Calculated properties

We ran DFT-r2SCAN on BiCd$_{2}$Ag$_{3}$O$_{6}$ (No. 12) ((010) in-plane biaxial strain of -3%, no out-of-plane cell relaxation) (remark: doubtful: the gap is so narrow that the bands may be crossed or inverted) and found that its theoretical direct gap E$_{g}$,dir is 0.133 eV.
When Cu2CdSiS2Te2 (C2) (+1% uniaxial strain along [001]) is calculated with DFT (LDA), the theoretical direct gap E$_{g}$,dir is 0.605 eV.
When C$_{4}$O$_{2}$Se$_{4}$ (No. 14) (pressure: 3 GPa) is calculated with HSE06+D3, the theoretical direct gap E$_{g}$,dir is 3.387 eV.
We ran DFT-PBEsol on Sb2S3 (R-3c) and found that its theoretical direct gap E$_{g}$,dir is 0.805 eV. In experiments on Sb2S3 (Pnma), the smallest direct gap is 1.72 eV (single crystal, direct, optical absorption).
We ran HSEsol on an isolated sheet of 3R-WS$_{2}$ (1 layer thick) and found that its theoretical direct gap E$_{g}$,dir is 2.308 eV. As measured, bulk WS2 (3R, R3m) has a smallest direct gap of 2.06 eV (77 K, A exciton transition energy, exciton binding not added).
We ran DD-RSH-CAM on monoclinic Y2O3 (C2/m) and found that its theoretical direct gap E$_{g}$,dir is 7.317 eV. As measured, Y2O3 (cubic, Ia-3) has a band gap of 5.6 eV.
When AlCoVLi (No. 216) (biaxially strained by -2.4% in the (001) plane) is calculated with vdW-DF-cx (remark: doubtful: the gap is so narrow that the bands may be crossed or inverted), the theoretical direct gap E$_{g}$,dir is 0.771 eV.
When AgCsH$_{2}$I$_{4}$ (No. 97) is calculated with TPSSh, the theoretical direct gap E$_{g}$,dir is 1.794 eV.
When Sc$_{3}$LuS$_{4}$F$_{4}$ (No. 107) (biaxially strained by +2.25% in the (110) plane) is calculated with DFT-HSE06, the theoretical direct gap E$_{g}$,dir is 1.589 eV, the elastic strain energy is 7.020 meV per atom and the ⟨σ$_{∥}$⟩ (tension positive) is 3.214 GPa.
We ran vdW-DF-cx on YSc3In2N6 (Amm2) (-3.6% biaxial strain in the (001) plane) and found that its theoretical direct gap E$_{g}$,dir is 0.857 eV.
We ran DFT-HSE06 on TaCsSb$_{2}$O$_{8}$ (No. 12) (constrained to the CsTaAs$_{2}$O$_{8}$ lattice) and found that its theoretical direct gap E$_{g}$,dir is 4.478 eV.
When MgLiCsO$_{2}$ (No. 12) is calculated with GW (G₀W₀@PBEsol), the theoretical direct gap E$_{g}$,dir is 5.409 eV.